Calculated properties

r2SCAN+D3(BJ)-ATM run on Sc5Ge3 [Fmmm], neutral Ge vacancy (9-fold site), 32-atom cell finished: D(E) averaged from about 0.4 eV below to about 0.4 eV above EF = 0.994 states/eV per atom
DFT (r2SCAN) run on RuPtIn2 [P4/mmm] finished: μ_Ru = 0.24 Bohr magnetons
DFT (r2SCAN) run on VNi4Pt4 [I4/mmm] finished: relative change in magnetic moment per unit volumetric strain, (dM/M)/(dV/V) = 2.47, B = 241 GPa
DFT (LDA) run on La2Fe2CoPtB4 [C222] finished: formation energy = -0.53 eV per atom
DFT (r2SCAN) run on Sc4Se3S2 [C2/m] finished: root-mean-square Fermi velocity = 0.45 ×10⁶ m/s, electron–phonon coupling-weighted log-average phonon energy ħω_log = 19 meV, root-mean-square phonon energy ħω_2 weighted by electron–phonon coupling = 22 meV, λ⟨(ħω)²⟩ = 190 meV², phonon energy ħω where cumulative λ(ω) reaches λ/2 = 19 meV, high-energy cut-off of the phonon spectrum = 42 meV
DFT (r2SCAN) run on Na3LiP2O7 [C222_1] finished: hull distance = 0.0 meV per atom, crystal binding energy relative to isolated atoms = 4.88 eV per atom, ρ = 2.72 g/cm3
DFT (r2SCAN) run on MoPdPt [Pnma] finished: formation energy = -0.25 eV per atom
hybrid DFT (HSE06) run on Ga8Ge2As8H9Cl8F [P3m1] finished: calculated VBM–CBM gap = 1.24 eV
DFT (LDA) run on Cu2AlGaSe4 [I-4] finished: hole effective mass mh* harmonically averaged over directions = 0.240 m_0
DFT (r2SCAN) run on Pd3Cu21Ag2Au10 (100) [Pmmm] finished: surface energy γ = 1.33 J m-2
PET-OMat-S+D3(BJ) (machine-learned potential) run on CdN3 [P2_1/c], at 12 GPa finished: atomic volume = 12.2 Å³/atom
DFT (r2SCAN) run on V3Ni4Si4 [Immm] (remark: metallic, and in good metals electrons carry most of the heat) finished: bulk modulus divided by modulus of rigidity = 1.71, longitudinal sound velocity vL = 7.14 km/s, speed of sound (transverse waves) = 4.09 km/s, average acoustic velocity = 4.54 km/s, Debye characteristic temperature = 584 K, κL,min = 1.6 W/m-K
hybrid DFT (HSE06) run on Ba2NpSnS6 [P2_1/c] finished: calculated direct gap Eg^dir = 1.96 eV
r2SCAN+rVV10 run on Cu2HgSnTe2S2 [Fmm2], temperature: 300 K finished: frequency at 50% cumulative lattice thermal conductivity = 27 cm⁻¹, frequency at 90% cumulative lattice thermal conductivity = 90 cm⁻¹
PET-OMat-S (machine-learned potential) run on ScNiCu [Imma] finished: lowest Γ-point phonon frequency excluding acoustic modes (imaginary reported as negative) = 96.76 cm⁻¹
DFT (r2SCAN) run on MnNiCuGa [F-43m] finished: mean Bader charge on manganese atoms = 0.66 e, mean Bader charge on nickel atoms = -0.51 e, mean Bader charge on copper atoms = -0.29 e, mean Bader charge on gallium atoms = 0.14 e